B44C56 glass (2.501 g/cm3) was studied in r²SCAN+rVV10 (remark: a learned potential made the glass), where its specific heat capacity in the harmonic approximation at 100 K equals 0.134 J/(g K), its specific heat capacity in the harmonic approximation at 150 K equals 0.316 J/(g K), its specific heat capacity in the harmonic approximation at 200 K equals 0.524 J/(g K), its specific heat capacity in the harmonic approximation at 250 K equals 0.732 J/(g K), its specific heat capacity in the harmonic approximation at 300 K equals 0.925 J/(g K) and its specific heat capacity in the harmonic approximation at 400 K equals 1.24 J/(g K).
Within r2SCAN meta-GGA, amorphous Co51B32Fe17 (remark: a learned potential made the glass) is found to have a specific heat capacity in the harmonic approximation at 100 K of 0.224 J/(g K), a specific heat capacity in the harmonic approximation at 150 K of 0.329 J/(g K), a specific heat capacity in the harmonic approximation at 200 K of 0.398 J/(g K), a specific heat capacity in the harmonic approximation at 250 K of 0.445 J/(g K), a specific heat capacity in the harmonic approximation at 300 K of 0.477 J/(g K) and a specific heat capacity in the harmonic approximation at 400 K of 0.516 J/(g K).
Within r²SCAN+rVV10, In0.7Sn0.25Ge0.05O1.65 glass (remark: a learned potential made the glass) is found to have a specific heat capacity in the harmonic approximation at 100 K of 0.165 J/(g K), a specific heat capacity in the harmonic approximation at 150 K of 0.238 J/(g K), a specific heat capacity in the harmonic approximation at 200 K of 0.295 J/(g K), a specific heat capacity in the harmonic approximation at 250 K of 0.337 J/(g K), a specific heat capacity in the harmonic approximation at 300 K of 0.367 J/(g K) and a specific heat capacity in the harmonic approximation at 400 K of 0.405 J/(g K).
Within r²SCAN+rVV10, C-H glass (40 at.% H, balance C, 1.737 g/cm3) (remark: a learned potential made the glass) is found to have a specific heat capacity in the harmonic approximation at 100 K of 0.255 J/(g K), a specific heat capacity in the harmonic approximation at 150 K of 0.441 J/(g K), a specific heat capacity in the harmonic approximation at 200 K of 0.630 J/(g K), a specific heat capacity in the harmonic approximation at 250 K of 0.823 J/(g K), a specific heat capacity in the harmonic approximation at 300 K of 1.02 J/(g K) and a specific heat capacity in the harmonic approximation at 400 K of 1.38 J/(g K).
Within r²SCAN+rVV10, Ti0.85La0.1Zr0.05O1.95 glass (remark: a learned potential made the glass) is found to have a specific heat capacity in the harmonic approximation at 100 K of 0.218 J/(g K), a specific heat capacity in the harmonic approximation at 150 K of 0.353 J/(g K), a specific heat capacity in the harmonic approximation at 200 K of 0.460 J/(g K), a specific heat capacity in the harmonic approximation at 250 K of 0.541 J/(g K), a specific heat capacity in the harmonic approximation at 300 K of 0.600 J/(g K) and a specific heat capacity in the harmonic approximation at 400 K of 0.676 J/(g K).
Within r²SCAN+rVV10, Ge23P14Sb28Te35 glass (remark: a learned potential made the glass) is found to have a specific heat capacity in the harmonic approximation at 500 K of 0.246 J/(g K) and a specific heat capacity in the harmonic approximation at 600 K of 0.247 J/(g K).
amorphous Co86Zr14 was studied in r2SCAN meta-GGA (remark: a learned potential made the glass; some cells are partly ordered), where its specific heat capacity in the harmonic approximation at 100 K equals 0.230 J/(g K), its specific heat capacity in the harmonic approximation at 150 K equals 0.302 J/(g K), its specific heat capacity in the harmonic approximation at 200 K equals 0.337 J/(g K), its specific heat capacity in the harmonic approximation at 250 K equals 0.355 J/(g K), its specific heat capacity in the harmonic approximation at 300 K equals 0.366 J/(g K) and its specific heat capacity in the harmonic approximation at 400 K equals 0.377 J/(g K).
Within r²SCAN+rVV10, Si0.46Mg0.22Al0.17Zr0.15O1.695 glass (remark: a learned potential made the glass) is found to have a specific heat capacity in the harmonic approximation at 100 K of 0.242 J/(g K), a specific heat capacity in the harmonic approximation at 150 K of 0.389 J/(g K), a specific heat capacity in the harmonic approximation at 200 K of 0.511 J/(g K), a specific heat capacity in the harmonic approximation at 250 K of 0.609 J/(g K), a specific heat capacity in the harmonic approximation at 300 K of 0.687 J/(g K) and a specific heat capacity in the harmonic approximation at 400 K of 0.799 J/(g K).
Within r²SCAN+rVV10, Al0.7Si0.3O1.65 glass (remark: a learned potential made the glass) is found to have a specific heat capacity in the harmonic approximation at 500 K of 1.00 J/(g K) and a specific heat capacity in the harmonic approximation at 600 K of 1.06 J/(g K).
amorphous Hf87Si13 oxynitride with 31% N was studied in r²SCAN+rVV10 (remark: a learned potential made the glass), where its specific heat capacity in the harmonic approximation at 500 K equals 0.322 J/(g K) and its specific heat capacity in the harmonic approximation at 600 K equals 0.334 J/(g K).
amorphous Ti68Nb18Al14 oxide was studied in r²SCAN+rVV10 (remark: a learned potential made the glass), where its specific heat capacity in the harmonic approximation at 500 K equals 0.770 J/(g K) and its specific heat capacity in the harmonic approximation at 600 K equals 0.800 J/(g K).
Within r²SCAN+rVV10, Zn0.77Ge0.13Si0.1O1.23 glass (remark: a learned potential made the glass) is found to have a specific heat capacity in the harmonic approximation at 500 K of 0.602 J/(g K) and a specific heat capacity in the harmonic approximation at 600 K of 0.622 J/(g K).
Within r²SCAN+rVV10, Hf0.59Ti0.29Y0.12O1.94 glass (remark: a learned potential made the glass) is found to have a specific heat capacity in the harmonic approximation at 500 K of 0.405 J/(g K) and a specific heat capacity in the harmonic approximation at 600 K of 0.419 J/(g K).
Ge25Se38Te37 glass was studied in r²SCAN+rVV10 (remark: a learned potential made the glass), where its specific heat capacity in the harmonic approximation at 500 K equals 0.257 J/(g K) and its specific heat capacity in the harmonic approximation at 600 K equals 0.258 J/(g K).
Al0.64Hf0.36O1.68 glass was studied in r²SCAN+rVV10 (remark: a learned potential made the glass), where its specific heat capacity in the harmonic approximation at 100 K equals 0.143 J/(g K), its specific heat capacity in the harmonic approximation at 150 K equals 0.233 J/(g K), its specific heat capacity in the harmonic approximation at 200 K equals 0.312 J/(g K), its specific heat capacity in the harmonic approximation at 250 K equals 0.375 J/(g K), its specific heat capacity in the harmonic approximation at 300 K equals 0.424 J/(g K) and its specific heat capacity in the harmonic approximation at 400 K equals 0.489 J/(g K).
Within r²SCAN+rVV10, amorphous Si12Se88 (remark: a learned potential made the glass) is found to have a specific heat capacity in the harmonic approximation at 500 K of 0.333 J/(g K) and a specific heat capacity in the harmonic approximation at 600 K of 0.336 J/(g K).
Within r²SCAN+rVV10, Si0.38H0.29C0.21N0.12 glass (2.510 g/cm3) (remark: a learned potential made the glass) is found to have a specific heat capacity in the harmonic approximation at 500 K of 1.16 J/(g K) and a specific heat capacity in the harmonic approximation at 600 K of 1.25 J/(g K).
Hf0.87Lu0.13OxNy glass (N/(N+O) = 0.31) was studied in r²SCAN+rVV10 (remark: a learned potential made the glass), where its specific heat capacity in the harmonic approximation at 500 K equals 0.293 J/(g K) and its specific heat capacity in the harmonic approximation at 600 K equals 0.303 J/(g K).
Ba0.1Te0.9O1.9 glass was studied in r²SCAN+rVV10 (remark: a learned potential made the glass), where its specific heat capacity in the harmonic approximation at 100 K equals 0.186 J/(g K), its specific heat capacity in the harmonic approximation at 150 K equals 0.252 J/(g K), its specific heat capacity in the harmonic approximation at 200 K equals 0.300 J/(g K), its specific heat capacity in the harmonic approximation at 250 K equals 0.335 J/(g K), its specific heat capacity in the harmonic approximation at 300 K equals 0.361 J/(g K) and its specific heat capacity in the harmonic approximation at 400 K equals 0.394 J/(g K).
Within r²SCAN+rVV10, Ag19Se81 glass (remark: a learned potential made the glass) is found to have a specific heat capacity in the harmonic approximation at 500 K of 0.291 J/(g K) and a specific heat capacity in the harmonic approximation at 600 K of 0.293 J/(g K).
amorphous Al68Mg23B9 oxynitride with 9% N was studied in r²SCAN+rVV10 (remark: a learned potential made the glass), where its specific heat capacity in the harmonic approximation at 100 K equals 0.244 J/(g K), its specific heat capacity in the harmonic approximation at 150 K equals 0.424 J/(g K), its specific heat capacity in the harmonic approximation at 200 K equals 0.582 J/(g K), its specific heat capacity in the harmonic approximation at 250 K equals 0.711 J/(g K), its specific heat capacity in the harmonic approximation at 300 K equals 0.814 J/(g K) and its specific heat capacity in the harmonic approximation at 400 K equals 0.957 J/(g K).
Within r²SCAN+rVV10, Ta0.6Zr0.32Si0.08O2.3 glass (remark: a learned potential made the glass) is found to have a specific heat capacity in the harmonic approximation at 500 K of 0.407 J/(g K) and a specific heat capacity in the harmonic approximation at 600 K of 0.423 J/(g K).
Ge31In12Se44Si13 glass was studied in r²SCAN+rVV10 (remark: a learned potential made the glass), where its specific heat capacity in the harmonic approximation at 100 K equals 0.220 J/(g K), its specific heat capacity in the harmonic approximation at 150 K equals 0.265 J/(g K), its specific heat capacity in the harmonic approximation at 200 K equals 0.289 J/(g K), its specific heat capacity in the harmonic approximation at 250 K equals 0.303 J/(g K), its specific heat capacity in the harmonic approximation at 300 K equals 0.312 J/(g K) and its specific heat capacity in the harmonic approximation at 400 K equals 0.321 J/(g K).
Within r²SCAN+rVV10, an amorphous solid of 30.0% CaO, 10.0% Al2O3, 60.0% SiO2 by moles (remark: a learned potential made the glass) is found to have a specific heat capacity in the harmonic approximation at 500 K of 0.939 J/(g K) and a specific heat capacity in the harmonic approximation at 600 K of 0.991 J/(g K).